{"formula": "ordered OsSbTe0.5S0.5", "sg": "P-1", "case": "[010] axis strained uniaxially by -3.6%", "xc": "HSE06", "calculated band-gap energy [eV]": 1.26}
{"formula": "YRh3Ga2", "sg": "P6/mmm", "xc": "r2SCAN", "optical absorption per unit volume of a small spherical particle in water between 400 and 700 nm [μm²/μm³]": 21, "optical absorption per unit volume of a small spherical particle in water between 700 and 1350 nm [μm²/μm³]": 4.1}